First-principles data

r2SCAN gives a neutral Mg monovacancy (V_{Mg}) in triclinic Au9 Mg2 in P1̄ (cell size N_atoms = 33) a density of states within about 0.4 eV of the Fermi energy of 0.257 states/eV per atom.